Crystal & Space group & Theory & Volume of the conventional unit cell [Å³] & Number of formula units Z \\
\hline
Cl2 N1 Zr2 & P3̄m1, trigonal & r²SCAN & 93.00 & 1 \\